compound & functional & remark & work of separation W$_{sep}$ [J/m²] \\
\hline
C49 zirconium disilicide (010)/trigonal strontium metaantimonate (10$\bar{1}$2) junction & r2SCAN+rVV10 & this method failed a lab check: work of separation & 2.54 \\